Simulation summary

Compound, Symmetry, Functional, Remark, Result
SrLa5As6, "C2/m, no. 12", r2SCAN+rVV10, -, unit cell volume (Z = 2) 713.0 Å³
MnB4, "Immm, no. 71", r²SCAN, -, unit cell volume (Z = 2) 72.78 Å³; volume per atom 7.278 Å³
Rb6FeGe2O8, "P-1, no. 2", PBE+U, -, unit cell volume (Z = 1) 363.0 Å³
Na2BaIn4Bi2Sb2, "R-3m, no. 166", r2SCAN+rVV10, -, "unit cell volume (hexagonal axes, Z = 3) 1122 Å³"
ZrSiO4, "P-4m2, no. 115", MACE-MPA-0 (machine-learned potential), -, unit cell volume 63.75 Å³; number of formula units Z 1
Al2SeS, "P-6m2, no. 187", PET-OMAD-S+D3(BJ) (machine-learned potential), -, unit cell volume 175.4 Å³; number of formula units Z 2
LiLaSe2, R-3m, r²SCAN, -, "unit cell volume (hexagonal axes, Z = 3) 313.6 Å³; volume per atom 26.13 Å³"
LaHBrI, P3m1, rev-vdW-DF2, -, unit cell volume (16 atoms) 438.0 Å³
BeZn2Se2Te, "P3m1, no. 156", MS2, -, unit cell volume 134.5 Å³; number of atoms in the cell 6
Pb4TeSO10, "Cm, no. 8", r²SCAN, -, unit cell volume 537.8 Å³; number of atoms in the cell 32
BaPd3As2, "P6/mmm, no. 191", r²SCAN, -, unit cell volume 122.0 Å³; number of atoms in the cell 6
cubic SrZrO3, -, MACE-MPA-0+D3(BJ) (machine-learned potential), -, unit cell volume (Z = 1) 72.73 Å³
Be3HgTe4, "P-43m, no. 215", r²SCAN, -, unit cell volume (8 atoms) 204.9 Å³
HgBi2, P-3m1, r2SCAN+D3(BJ)+SOC, -, unit cell volume (Z = 1) 96.02 Å³; volume per atom 32.01 Å³
V6In2N, "Fm-3m, no. 225", PBEsol, -, unit cell volume 484.5 Å³; number of formula units Z 4
SrBaHfSnO6, "P4/mmm, no. 123", PBEsol, -, unit cell volume (20 atoms) 277.2 Å³; volume per atom 13.86 Å³
In2Al2N3As, "P-4m2, no. 115", PBEsol, -, unit cell volume (Z = 1) 121.8 Å³
SnGe2SiO8, "P2/m, no. 10", vdW-DF3-opt1, -, unit cell volume 116.7 Å³; number of formula units Z 1
Cs2NaFeCl6 double perovskite, "Fm-3m, no. 225", mBEEF, -, unit cell volume 1149 Å³; number of formula units Z 4
ordered MgS0.5Se0.375Te0.125, "P3m1, no. 156", PET-OMat-S+D3(BJ) (machine-learned potential), -, unit cell volume (16 atoms) 396.2 Å³
MgHf4In5, "P4/mmm, no. 123", r²SCAN, -, unit cell volume 215.3 Å³; number of atoms in the cell 10; volume per atom 21.53 Å³
VMo2Mn6Si3, C2/m, r²SCAN, -, unit cell volume (24 atoms) 278.5 Å³
rhombohedral perovskite BiAlO3, -, Hartree-Fock, doubtful, "unit cell volume (hexagonal axes, 30 atoms) 347.8 Å³"
SrCaS2O8, P-3m1, r2SCAN+rVV10, -, unit cell volume (12 atoms) 175.2 Å³; volume per atom 14.60 Å³
Li2SrPbSb2, "P-3m1, no. 164", SevenNet-l3i5 (machine-learned potential), -, unit cell volume (6 atoms) 160.8 Å³; volume per atom 26.79 Å³
CdSnGeZnO4, "Pm, no. 6", optB86b-vdW, -, unit cell volume 116.7 Å³; number of formula units Z 1
Mo2RuNi, "P4/mmm, no. 123", LDA, -, unit cell volume (Z = 1) 53.14 Å³
Zr3TiO8, "Immm, no. 71", LDA, -, unit cell volume 285.3 Å³; number of formula units Z 2
FeAl2O4 spinel, -, r2SCAN+rVV10, -, unit cell volume 534.8 Å³; number of atoms in the cell 56
Ba2NiRuTe6, "P-6m2, no. 187", r²SCAN, -, unit cell volume 299.5 Å³; number of formula units Z 1
Zn2Cd4S5Se, "P1, no. 1", Stillinger-Weber (force field), -, unit cell volume 282.9 Å³; number of atoms in the cell 12
ordered TaSb0.5As0.25P0.25, "P-3m1, no. 164", SevenNet-0 (machine-learned potential), -, unit cell volume (8 atoms) 153.5 Å³